Calculated properties

formula & space group & method & electrons per atom (filled shells, Ga 4p) & band centre from the Fermi level (filled shells, Ga 4p) [eV] \\
\hline
YNi6Ga6 & Immm & r2SCAN meta-GGA & 2.3 & -3.92 \\